When Lu3Sc (P63/mmc) is calculated with PBEsol, the unit cell volume (Z = 2) is 212.2 Å³ and the volume per atom is 26.53 Å³.
We ran r2SCAN+U on Ba2ThN2 (R-3m) and found that its unit cell volume (hexagonal axes, 15 atoms) is 393.9 Å³.
We ran r²SCAN on 3R-CuScO2 and found that its unit cell volume (hexagonal axes, 12 atoms) is 153.9 Å³.
We ran PET-MAD-S 1.6 (machine-learned potential) on bcc Pd and found that its unit cell volume is 30.10 Å³, its number of atoms in the cell is 2 and its volume per atom is 15.05 Å³.
We ran rev-vdW-DF2 on Ge6TeS5 (Cm) and found that its unit cell volume (24 atoms) is 546.9 Å³.
We ran r2SCAN+rVV10 on YAuTe2 (P-421m) and found that its unit cell volume (8 atoms) is 226.2 Å³.
When NbMoSe4 (P-6m2) is calculated with GFN1-xTB (tight binding) (remark: doubtful: it relaxed to a cell whose proportions differ from the given one's by over 8%), the unit cell volume is 112.7 Å³ and the number of formula units Z is 1.
When KLiTe (P-6m2) is calculated with PET-MAD-S 1.6+D3(BJ) (machine-learned potential), the unit cell volume is 92.32 Å³ and the number of atoms in the cell is 3.